DFT results

Task: estimate the DFT-PBE result for U2Rh3Si (space group R-3m).
Answer: conventional cell volume (hexagonal axes) 303.8 Å³ and number of atoms in the cell 18